DFT results

* EuLiTeF (space group P4/nmm, tetragonal): mBEEF net magnetic moment μ 1.75 μ_B/atom
* SrGaF5 (space group I4/m, tetragonal): DFT (r2SCAN) CBM effective mass 0.55 m0